Computed values

* tetragonal gold aluminum selenide (AuAlSe₂) (space group P4₂/m, tetragonal): PBEsol static dielectric constant 7.3
* rhombohedral PtO₂N₂ (space group R3̄m, rhombohedral), oxygen vacancy defect: r2SCAN+rVV10 with HSE06 band edges emission width at 300 K (hole capture at charge -1) 0.36 eV
* Sc2TcO5 (space group C2/c): r2SCAN formation energy -3.00 eV per atom
* trigonal iridium bismuth oxide (Ir₂BiO₆) (space group P3̄1m, trigonal): HSE06 (remark: not the ground state) magnetic moment 0.32 μB per atom
* tetragonal ordered Sn₀.₃₇₅Ge₀.₆₂₅ (space group P4̄m2, tetragonal): GFN1-xTB (tight binding) volume 27.2 Å³ per atom
* orthorhombic potassium copper niobium selenide (KCu₂NbSe₄) (space group Ama2, orthorhombic), fluorine incorporated on the selenium sublattice, 4b lattice site, (x, y, z) = (0.25, 0.29, 0.49), growth limit where this defect forms most easily: r2SCAN+rVV10 with HSE06 band edges formation energy with Fermi level in mid gap 1.61 eV
* Cs2PbF2At2 (space group I4/mmm), at 1.5 GPa: AK13 mean electronic relative permittivity 3.641, long-wavelength refractive index (mean over directions) 1.908, birefringence (extraordinary less ordinary index) 0.355
* monoclinic Ag₃OsI₂F₆ (space group C2/m, monoclinic): r2SCAN largest spin moment within a sphere 1.40 μB